Computed values

| Formula | Symmetry | System | Method | Average volume per atom [Å^3/atom] |
|---|---|---|---|---|
| CdPbTe2 | P3m1 | - | MACE-MPA-0 (machine-learned potential) | 42.5 |
| Cu3O4 | P-1 | - | r²SCAN | 11.4 |
| PdZnSc2 | Fm-3m | - | SCAN | 18.0 |
| Al2MnBeO6 | I41/amd | - | HSE | 8.9 |
| TiUPa | P6/mmm | - | r²SCAN | 19.8 |
| Pt3B | P2221 | - | r²SCAN | 13.8 |
| Pt3NiTa6 | Amm2 | ε_biax = +1.5% in the (100) plane | optB86b-vdW | 16.8 |
| Nb6TaTi | Amm2 | - | HSE | 17.8 |
| NbHf3Ta4C4 | P1 | - | SevenNet-l3i5 (machine-learned potential) | 14.9 |
| Na3HgF6 | R3 | - | optPBE-vdW | 15.0 |
| TiTaRhIr | I-4m2 | - | r²SCAN | 15.3 |
| Ga2PdO5 | C2/m | - | r²SCAN | 12.0 |
| RuV5Si2 | P-4m2 | - | r²SCAN | 12.7 |
| InBa4O | Cmcm | - | vdW-DF-cx | 35.4 |
| Gd2(CN2)NBr | Cmmm | - | r²SCAN | 16.6 |
| La2ZrN3 | P-3m1 | - | r²SCAN | 15.8 |